Simulation summary

## In<sub>2</sub>GaAsSb<sub>2</sub> (Imm2)
r2SCAN results
unit cell volume: 368.8 Å³
number of atoms in the cell: 12

## KNa<sub>3</sub>B<sub>3</sub>C<sub>21</sub> (Cm)
r2SCAN results
volume of the conventional unit cell: 626.6 Å³
number of formula units Z: 2
volume per atom: 11.19 Å³

## WRh<sub>3</sub>Al<sub>2</sub> (P4/mmm)
HSE06 results
cell volume (Z = 1): 80.87 Å³
volume per atom: 13.48 Å³

## Sr<sub>5</sub>Cu (P4/mmm)
SevenNet-0 (machine-learned potential) results
volume of the conventional unit cell: 263.9 Å³
number of formula units Z: 1

## MnAuZn<sub>2</sub> (I-4m2)
PBEsol results
unit cell volume: 115.3 Å³
number of atoms in the cell: 8

## NiAs-type iron(II) sulfide
r²SCAN+rVV10 results
unit cell volume: 59.20 Å³
number of formula units Z: 2
volume per atom: 14.80 Å³

## zinc-blende beryllium sulfide (F-43m)
PBEsol+D3(BJ) results
cell volume (8 atoms): 108.4 Å³

## HfZr2AlN (Cmcm)
PBEsol results
volume of the conventional unit cell: 337.2 Å³
number of atoms in the cell: 20

## cubic lead hafnate (Pm-3m)
r²SCAN50 results
unit cell volume: 67.89 Å³
number of formula units Z: 1
volume per atom: 13.58 Å³

## LiMg<sub>2</sub>Ga (Fm-3m)
PBE+D3(BJ) results
cell volume V: 278.6 Å³
number of atoms in the cell: 16

## CsMn3AuTe4 (Ima2, no. 46)
r²SCAN+rVV10 results
unit cell volume (36 atoms): 1219 Å³

## trifluorosulfonium tetrafluoroborate (P3m1)
rev-vdW-DF2 results
unit-cell volume (Z = 1): 136.7 Å³